Computed values

Calculations on a Zn-on-Fe substitution in FeCoSi4 (R-3m) (site fraction 1/4) with MACE-MPA-0 (machine-learned potential) yield a substitution energy of 2.20 eV. With GGA-PBE, we obtain for Se substituting for Bi (next to 2 La, 7 Li and 1 Y) in Li6LaYBi4 (P2/m) (1 in 8) a substitution energy of -1.21 eV. Calculations on a Pb-on-Zr substitution in HfZrN2 (R-3m) (site fraction 1/7) with r²SCAN+rVV10 (remark: doubtful: it includes the strain energy of another functional's geometry) yield a substitution energy of 6.76 eV. With GGA-PBEsol, we obtain for a W-on-Nb substitution in Zr2NbC2N (P-3m1) (site fraction 1/4) a substitution energy of 1.27 eV. Calculations on a Se-on-Cl substitution (site 2 of 2) in K4Na4AsPCl2 (Pm) (site fraction 1/4) with GGA-PBEsol yield a substitution energy of 0.71 eV. With GGA-PBE, we obtain for an In-on-vanadium substitution in tetragonal rutile VO2 (site fraction 1/8) a substitution energy of 3.05 eV. With PET-OMat-S (machine-learned potential), we obtain for a Co-on-Cr substitution (next to 1 N) in Nb2Cr2CN (P4mm) (site fraction 1/8) a substitution energy of 0.46 eV. Calculations on Zr substituting for Ta in TaSi2 (P3112) (1 in 9) with r²SCAN yield a substitution energy of -0.17 eV. Calculations on a Cl-on-S substitution (site 3 of 4) in HfSnS4 (P3m1) (site fraction 1/16) with r²SCAN (remark: doubtful: it includes the strain energy of another functional's geometry) yield a substitution energy of 0.07 eV. Calculations on a Mg-on-Zn substitution (site 1 of 2) in CdZn2In2O6 (R3m) (site fraction 1/8) with PET-OMat-S (machine-learned potential) yield a substitution energy of -2.52 eV. With RPBE, we obtain for Fe substituting for Si in SiGe (P-6m2) (1 in 18) (remark: doubtful: it includes the strain energy of another functional's geometry) a substitution energy of 1.97 eV. With GGA-PBE, we obtain for a Si-on-Sb substitution (5-fold site) in a sheet of Sb2STe2 (site fraction 1/12) a substitution energy of 1.04 eV. With DFT-LDA, we obtain for a P-on-O substitution in CsAgO (I4/mmm) (site fraction 1/12) (remark: doubtful: it includes the strain energy of another functional's geometry) a substitution energy of 3.11 eV. With r²SCAN+SOC, we obtain for a Mo-on-Ta substitution in C15 Be2Ta (site fraction 1/8) a substitution energy of -0.50 eV. Calculations on a Se-on-S substitution (next to 3 Sn) in ZrSn3S8 (R-3m) (site fraction 1/16) with r²SCAN yield a substitution energy of 0.13 eV. With PET-OMat-S (machine-learned potential), we obtain for a Co-on-Cr substitution in FeCr2S4 (I4_1/amd) (site fraction 1/8) a substitution energy of 0.82 eV. With GGA-PBEsol, we obtain for an I-on-Se substitution in WMoS3Se (P3m1) (site fraction 1/4) (remark: doubtful: it includes the strain energy of another functional's geometry) a substitution energy of 1.91 eV. With PBE+D3(BJ), we obtain for a Bi-on-Te substitution in 1T-ZrTe2 (P-3m1) (site fraction 1/18) a substitution energy of 1.37 eV. With r²SCAN, we obtain for a Br-on-Te substitution in SnTe2 (Pa-3) (site fraction 1/16) (remark: doubtful: it includes the strain energy of another functional's geometry) a substitution energy of -1.25 eV. With GGA-PBEsol, we obtain for Pd substituting for Pt (11-fold site) in Pt2Si (P31m) (1 in 18) a substitution energy of -0.38 eV. With PET-OMAD-S (machine-learned potential), we obtain for a S-on-Se substitution (site 5 of 7) in Ta2W2Se7Te (P3m1) (site fraction 1/21) (remark: doubtful: it includes the strain energy of another functional's geometry) a substitution energy of -0.36 eV. Calculations on a C-on-N substitution (site 1 of 4) in alpha-Si3N4 (site fraction 1/16) with MACE-MPA-0+D3(BJ) (machine-learned potential) yield a substitution energy of 2.95 eV. With rev-vdW-DF2, we obtain for a Sb-on-Si substitution in CrSiTe3 (R-3) (site fraction 1/6) a substitution energy of 0.46 eV. With optB86b-vdW, we obtain for Ba substituting for Sr in cubic SrTiO3 (Pm-3m) (1 in 8) (remark: doubtful: it includes the strain energy of another functional's geometry) a substitution energy of 0.17 eV. Calculations on Cu substituting for Cd in Cd3ZnS4 (P-43m) (1 in 12) with DFT-LDA yield a substitution energy of 1.33 eV. With GGA-PBEsol, we obtain for an Al-on-Si substitution (4-fold site) in ThRhSi3 (I4mm) (site fraction 1/15) a substitution energy of 0.03 eV. With PET-MAD-S 1.6 (machine-learned potential), we obtain for a Pb-on-In substitution in CuInSSe (R3m) (site fraction 1/7) a substitution energy of 1.08 eV. Calculations on a B-on-C substitution (site 1 of 4) in GeSi3C4 (P3m1) (site fraction 1/16) with PET-OMat-S (machine-learned potential) yield a substitution energy of 1.81 eV. With r²SCAN+SOC, we obtain for Pb substituting for Al (next to 10 Al and 2 Mo) in MoAl5 (C2/c) (1 in 30) (remark: doubtful: it includes the strain energy of another functional's geometry) a substitution energy of 2.67 eV. With r²SCAN, we obtain for Y substituting for Mg (site 2 of 2) in Mg2Zn5O7 (R3m) (1 in 6) a substitution energy of -0.18 eV. Calculations on an As-on-S substitution in B3 CaS (site fraction 1/16) with GGA-PBE yield a substitution energy of 3.50 eV. Calculations on a Cl-on-S substitution (site 2 of 3) in ZrTiS3Se (P3m1) (site fraction 1/12) with r²SCAN+D3(BJ) yield a substitution energy of -0.36 eV.